Calculated properties

Ba3Se2S in C2/c by r2SCAN+rVV10 -> elastic constant (C44) 33.4 GPa, elastic constant (C55) 33.5 GPa, elastic constant (C66) 25.2 GPa, elastic constant (C15) -12.0 GPa, elastic constant (C25) 11.8 GPa, elastic constant (C35) -0.2 GPa
Br4 Ga1 K2 Na1 in P2/m by r2SCAN+rVV10 -> band centre from the valence band top (filled shells, Br 4p) -1.97 eV
Bi4 Fe1 S7 in C2/m, (31-1)-oriented surface, S-terminated, with Bi beneath by r2SCAN meta-GGA -> outer atoms move out from slab middle (S) -0.11 Å
Ag3 F1 S1 in P2_1/c by r2SCAN meta-GGA -> energy above hull 7 meV/atom, cohesive energy 3.04 eV/atom, density 7.19 g/cm³
NiInBi in F-43m by r2SCAN meta-GGA -> elastic constant (C11) 140 GPa, elastic constant (C12) 53.2 GPa, elastic constant (C44) 22.9 GPa
Bi5 Hf1 La3 in P6_3/mcm, neutral lanthanum vacancy, La-rich by r2SCAN+rVV10 -> unrelaxed formation energy 3.90 eV
DyAlO3 in Pnma, (110) surface, ending in O over half a plane of O and Dy, from the bulk band edges by HSE06 hybrid DFT (remark: 4f levels left out) -> surface ionization energy 7.79 eV
amorphous Ge41Sb25Se34 by r2SCAN with HSE06's shift (remark: a learned potential made the glass; this method failed a lab check: Tauc gap, between like materials) -> theoretical Tauc gap 0.584 eV
MgSc2InN in P4/mmm by HSEsol -> density of states within about 0.4 eV of the Fermi level 0.127 states/eV per atom
H1 In2 Pt6 in Fm-3m by r2SCAN meta-GGA -> states at the Fermi level 0.52 per eV per atom
monolayer WTeS stacked on monolayer MgPSe3 by HSE06 with r2SCAN's spin-orbit shift -> theoretical lower sheet's gap 3.039 eV, theoretical upper sheet's gap 1.649 eV
In21 Pd10 Th4 in C2/m by r2SCAN meta-GGA -> electrons per atom (filled shells, In 5s) 1.1, band centre from the Fermi level (filled shells, In 5s) -5.96 eV, electrons per atom (filled shells, In 5p) 2.0, band centre from the Fermi level (filled shells, In 5p) -3.37 eV
defect chalcopyrite HgGa2S4 in I-4 by BLYP -> formation energy -0.51 eV/atom
Ag8 Cu2 In1 in C2/m by r2SCAN meta-GGA -> states at the Fermi level 0.27 per eV per atom
defect chalcopyrite HgGa2Te4 in I-4 by r2SCAN+rVV10 and r2SCAN -> largest longitudinal e 0.18 C/m², largest longitudinal d 3.5 pC/N, largest shear d 6.4 pC/N, size of hydrostatic d 0.0 pC/N, largest longitudinal g 28.6 mV m/N, largest thickness coupling k2 0.4 %
ordered TaTe0.5Se1.5 in P-6m2 by HSE06 hybrid DFT -> sizes of the largest moments within atomic spheres (Ta) 0.44 μB
Pt2 Si2 Ti1 Zr1 in P-4m2, -2.4% biaxial strain in the (100) plane by r2SCAN+D3(BJ) (remark: without LO-TO splitting) -> highest zone-center phonon frequency 390 cm-1
Al2 O9 Sr3 Ti1 in P-3m1, +0.5% biaxial strain in the (0001) plane by HSE06 hybrid DFT -> theoretical band gap 0.00 eV
Cu1 Li5 in P4/mmm, on the lattice of Ag5Cu by PET-OMAD-S (machine-learned potential) (remark: without LO-TO splitting) -> highest zone-center phonon frequency 392 cm-1
ordered In0.8Ga0.2Sn in Cmmm by r2SCAN meta-GGA -> bulk modulus 47 GPa
Cr1 O6 Pa1 Pt1 in P-31c by r2SCAN meta-GGA -> net magnetic moment 0.00 μB/atom
Ca5 Sb1 Sn2 in I4/mcm by r2SCAN meta-GGA -> shear modulus 28.0 GPa, Young's modulus 67.1 GPa, Poisson ratio 0.20, density 3.72 g/cm³, hydrostatic bulk modulus 36.2 GPa, universal anisotropy index 0.35
La2 Mg1 N1 in R3m by r2SCAN+rVV10 -> reflectance (450 nm) 40 %, reflectance (550 nm) 55 %, reflectance (633 nm) 58 %, reflectance (650 nm) 60 %
1L SnS2 supported on graphite by r2SCAN+rVV10 -> unrelaxed work of separation 0.296 J/m², spacing 3.395 Å, work function of the contact 4.414 eV, change of vacuum level on adding the sheet 0.783 eV